Mg3Mn2N4 (Pnma); r2SCAN; cell volume (36 atoms) 375.5 Å³
PtPdGe$_{2}$ (Pmc2$_{1}$); rSCAN; cell volume (8 atoms) 130.5 Å³
RbSrCl₃ (No. 62); PET-OMat-S (machine-learned potential); volume of the conventional unit cell (20 atoms) 693.2 Å³
NaCl-type tin selenide; r²SCAN+rVV10; cell volume V (8 atoms) 214.2 Å³; volume per atom 26.77 Å³
Ta$_{8}$InTe (P4/mmm); r²SCAN+rVV10; unit cell volume (Z = 2) 399.8 Å³
Co$_{3}$Pt (Amm2); r2SCAN; volume of the conventional unit cell (Z = 6) 288.0 Å³
sodium metaborate (Cmc2$_{1}$); r²SCAN+rVV10; unit cell volume 199.8 Å³; number of atoms in the cell 16
RbCl$_{2}$F (P4/mmm); PBEsol; unit cell volume 106.1 Å³; number of atoms in the cell 4
NdPdGe$_{2}$ (Cmcm); r2SCAN; unit-cell volume 327.0 Å³; number of formula units Z 4; volume per atom 20.44 Å³
Sr$_{3}$Ca$_{5}$Ni (P3m1); r2SCAN; unit cell volume 774.4 Å³; number of formula units Z 2
LiCo$_{2}$O$_{4}$ (Imma); r²SCAN+U; unit cell volume 253.4 Å³; number of atoms in the cell 28
ilmenite lithium niobate; TM; conventional cell volume (hexagonal axes) 329.1 Å³; number of atoms in the cell 30
GeSn3O4 (Cm); r²SCAN+rVV10; cell volume 269.0 Å³; number of atoms in the cell 16
MnGaF$_{5}$ (Immm); r²SCAN+U; unit-cell volume (Z = 2) 183.5 Å³
Ta$_{2}$Fe$_{3}$Ga (P6$_{3}$/mmc); PBEsol; volume of the unit cell 157.4 Å³; number of formula units Z 2; volume per atom 13.11 Å³
VNbCN (P$\bar{6}$m2); PBEsol; unit cell volume 45.58 Å³; number of formula units Z 1